First-principles data

- Li3TlF6 (R3): r2SCAN+rVV10 formation energy -2.73 eV per atom
- Sr2Pt4Si3 (I-4m2): r2SCAN formation energy -0.93 eV per atom
- CaZnCo2F8 (Cmmm): r2SCAN+U energy above hull 37 meV/atom, density 4.12 g/cm³
- hexagonal Ru2B3(10-10)/tetragonal magnesium fluoride (110) interface: r2SCAN+rVV10 (remark: this method failed a lab check: work of separation) work of separation 0.68 J/m²
- ordered CdTe0.75Se0.25 (R3m): r2SCAN+rVV10 electrons per atom (filled shells, Cd 4d) 10, band centre from the valence band top (filled shells, Cd 4d) -8.34 eV, electrons per atom (filled shells, Te 5s) 1.9, band centre from the valence band top (filled shells, Te 5s) -10.82 eV, electrons per atom (filled shells, Te 5p) 5.1, band centre from the valence band top (filled shells, Te 5p) -2.02 eV
- MnInO3 (P63cm), at 300 K: r2SCAN+U median free path (heat carriers) 43 nm, median speed (heat carriers) 3.2 km/s, median lifetime (heat carriers) 7.9 ps
- NaLiPbO3 (C2/m): HSE06 calculated band gap 2.80 eV
- Y12Ni6Ag (Im-3): r2SCAN field gradient Vzz (Ag) 0.00 ×10²¹ V/m²